When alpha-BiFeO<sub>3</sub> is calculated with r2SCAN, for one domain at 0 K, the size of the longitudinal piezoelectric coefficient d along c is 17.1 pC/N.